| formula | space group | theory | result |
|---|---|---|---|
| HfZrRuN₃ | P3m1 | PET-OMat-S (machine-learned potential) | cell volume 66.44 Å³; number of atoms in the cell 6; volume per atom 11.07 Å³ |
| Cd₃SnTe₄ | I4̄2m | DFT (LDA) | unit cell volume (Z = 2) 561.6 Å³; volume per atom 35.10 Å³ |
| Co₂Pd₂Ni₅ | C2/m | DFT-r2SCAN | unit-cell volume (18 atoms) 209.6 Å³; volume per atom 11.64 Å³ |
| PdAu | R3̄m | DFT-PBEsol | unit cell volume (hexagonal axes) 94.43 Å³; number of atoms in the cell 6 |
| hexagonal NbB₂ | - | DFT-r2SCAN | unit cell volume 27.68 Å³; number of atoms in the cell 3 |
| NiGaTe₂ | P6̄m2 | r²SCAN+rVV10 | cell volume (20 atoms) 490.6 Å³; volume per atom 24.53 Å³ |
| Na₄PdTi₃S₈ | Pm | DFT-r2SCAN | volume of the conventional unit cell (Z = 2) 592.3 Å³ |
| Pb2BiTaO6 | I4/m | DFT (LDA) | unit cell volume (20 atoms) 288.2 Å³ |
| Pd2Ga | Pnma | LAK | unit cell volume (12 atoms) 188.0 Å³ |
| TiHfC₂ | P6₃mc | DFT (LDA) | cell volume V 106.9 Å³; number of formula units Z 2 |
| Ge₇SiC₈ | P3m1 | rev-vdW-DF2 | conventional cell volume 206.9 Å³; number of atoms in the cell 16 |
| Pt₃O₈ | R3̄ | r²SCAN-L | volume of the conventional unit cell (hexagonal axes) 356.2 Å³; number of formula units Z 3 |